First-principles data

Q: What does r2SCAN meta-GGA give for MgSn(BO3)2 in R-3?
A: The electric field gradient Vzz at B is 2.81 ×10²¹ V/m², the EFG asymmetry parameter η at the B site is 0.00, the magnitude of the B quadrupole coupling constant is 2.76 MHz, the highest nuclear quadrupole resonance frequency of boron is 1.38 MHz, the electric field gradient Vzz at O is -8.17 ×10²¹ V/m² and the EFG asymmetry parameter η at the O site is 0.76.

Q: What does r2SCAN meta-GGA give for LiSi2BO6 in Ibam, orthorhombic?
A: The electric field gradient Vzz at B is 0.132 ×10²¹ V/m², the EFG asymmetry parameter η at the B site is 0.95, the magnitude of the B quadrupole coupling constant is 0.130 MHz and the highest nuclear quadrupole resonance frequency of boron is 0.074 MHz.

Task: estimate the r2SCAN meta-GGA result for ordered CaAg2Ga1.5Al0.5 in P-4m2, tetragonal.
Answer: electric field gradient Vzz at Ca 1.01 ×10²¹ V/m², EFG asymmetry parameter η at the Ca site 0.30, magnitude of the Ca quadrupole coupling constant 1.00 MHz, highest nuclear quadrupole resonance frequency of calcium 0.212 MHz, electric field gradient Vzz at Al -1.21 ×10²¹ V/m² and EFG asymmetry parameter η at the Al site 0.00

Task: estimate the r2SCAN meta-GGA result for Sr2IrSi in Amm2.
Answer: electric field gradient Vzz at Si 2.94 ×10²¹ V/m² and EFG asymmetry parameter η at the Si site 0.97

Task: estimate the r2SCAN meta-GGA result for CsLu2F7 in Cmmm, orthorhombic.
Answer: electric field gradient Vzz at Cs -9.81 ×10²¹ V/m², EFG asymmetry parameter η at the Cs site 0.72, magnitude of the Cs quadrupole coupling constant 0.814 MHz, highest nuclear quadrupole resonance frequency of cesium 0.165 MHz, electric field gradient Vzz at Lu -7.18 ×10²¹ V/m² and EFG asymmetry parameter η at the Lu site 0.95

Q: What does r2SCAN meta-GGA give for CaHg2TeO6 in R-3, rhombohedral?
A: The electric field gradient Vzz at Ca is 0.35 ×10²¹ V/m², the EFG asymmetry parameter η at the Ca site is 0.00, the magnitude of the Ca quadrupole coupling constant is 0.348 MHz, the highest nuclear quadrupole resonance frequency of calcium is 0.075 MHz and the EFG asymmetry parameter η at the Te site is 0.00.

Q: What does r2SCAN+rVV10 give for YbOBr in P4/nmm, tetragonal?
A: The electric field gradient Vzz at O is -0.124 ×10²¹ V/m², the EFG asymmetry parameter η at the O site is 0.00, the magnitude of the O quadrupole coupling constant is 0.077 MHz, the highest nuclear quadrupole resonance frequency of oxygen is 0.023 MHz, the electric field gradient Vzz at Br is -8.17 ×10²¹ V/m² and the EFG asymmetry parameter η at the Br site is 0.00.

Q: What does r2SCAN+rVV10 give for Rb2Ba(SeO3)2 in R-3m, rhombohedral?
A: The electric field gradient Vzz at Rb is 2.33 ×10²¹ V/m², the EFG asymmetry parameter η at the Rb site is 0.00, the magnitude of the Rb quadrupole coupling constant is 7.51 MHz, the highest nuclear quadrupole resonance frequency of rubidium is 3.75 MHz, the electric field gradient Vzz at Ba is 2.37 ×10²¹ V/m² and the EFG asymmetry parameter η at the Ba site is 0.00.

Task: estimate the r2SCAN+rVV10 result for C8H12N2NiO4S2 in P21.
Answer: electric field gradient Vzz at Ni -5.53 ×10²¹ V/m², EFG asymmetry parameter η at the Ni site 0.39, magnitude of the Ni quadrupole coupling constant 21.7 MHz and highest nuclear quadrupole resonance frequency of nickel 11.1 MHz

Task: estimate the r2SCAN+rVV10 result for SrAcAgS3 in Cmcm.
Answer: electric field gradient Vzz at Ac 7.02 ×10²¹ V/m² and EFG asymmetry parameter η at the Ac site 0.35

Task: estimate the r2SCAN meta-GGA result for YSc3Se6 in P2_1/m, monoclinic.
Answer: electric field gradient Vzz at Y 1.64 ×10²¹ V/m² and EFG asymmetry parameter η at the Y site 0.85

Q: What does r2SCAN meta-GGA give for LaIrGe in P6_3/mmc, hexagonal?
A: The electric field gradient Vzz at La is -11.8 ×10²¹ V/m², the EFG asymmetry parameter η at the La site is 0.00, the magnitude of the La quadrupole coupling constant is 58.8 MHz, the highest nuclear quadrupole resonance frequency of lanthanum is 12.6 MHz, the electric field gradient Vzz at Ge is 10.0 ×10²¹ V/m² and the EFG asymmetry parameter η at the Ge site is 0.00.

Q: What does r2SCAN+rVV10 give for GdAg3Te3 in R-3, rhombohedral?
A: The electric field gradient Vzz at Te is 9.10 ×10²¹ V/m² and the EFG asymmetry parameter η at the Te site is 0.08.

Task: estimate the r2SCAN+rVV10 result for AgInTe2 in P-4m2, tetragonal.
Answer: electric field gradient Vzz at Ag -2.04 ×10²¹ V/m², EFG asymmetry parameter η at the Ag site 0.00, electric field gradient Vzz at In 0.70 ×10²¹ V/m², EFG asymmetry parameter η at the In site 0.00, magnitude of the In quadrupole coupling constant 13.1 MHz and highest nuclear quadrupole resonance frequency of indium 2.18 MHz

Task: estimate the r2SCAN meta-GGA result for La2Pt6SiSb in Pmmn, orthorhombic.
Answer: electric field gradient Vzz at Sb -13.3 ×10²¹ V/m², EFG asymmetry parameter η at the Sb site 0.74, magnitude of the Sb quadrupole coupling constant 175 MHz and highest nuclear quadrupole resonance frequency of antimony 48.2 MHz

Q: What does r2SCAN meta-GGA give for TaZnGaAl in I-4m2, tetragonal?
A: The electric field gradient Vzz at Ta is -11.0 ×10²¹ V/m², the EFG asymmetry parameter η at the Ta site is 0.00, the magnitude of the Ta quadrupole coupling constant is 845 MHz, the highest nuclear quadrupole resonance frequency of tantalum is 181 MHz, the electric field gradient Vzz at Zn is -4.16 ×10²¹ V/m² and the EFG asymmetry parameter η at the Zn site is 0.00.